Calculated properties

monoclinic Sr2MgPuO6 (#14) / r²SCAN+U / site moments (Pu): 2.09 μB
orthorhombic Sr2CaN (#71) / r²SCAN+rVV10 / site moments (Ca): 0.06 μB / site moments (N): 0.06 μB
tetragonal Ti4FeRh3 (#123) / DFT (r2SCAN) / site moments (Fe): 1.67 μB
Ba3CaPt2O9 (P-3m1) / DFT (r2SCAN) / site moments (Pt): 0.33 μB